Simulation summary

Crystal & Symmetry & Functional & Result \\
\hline
VCs₂SeS₂ & C2/m, No. 12 & r2SCAN+rVV10 & unit-cell volume 814.3 Å³; number of atoms in the cell 24 \\
In₃AlSbAs₃ & Pm, No. 6 & r2SCAN & unit-cell volume (8 atoms) 228.0 Å³ \\
BiSrSe₂F & P4/nmm, No. 129 & r2SCAN+rVV10 & unit-cell volume 248.8 Å³; number of formula units Z 2 \\
PdCoHf₂Ge₂ & P3m1, No. 156 & r2SCAN & unit-cell volume 98.19 Å³; number of formula units Z 1; volume per atom 16.36 Å³ \\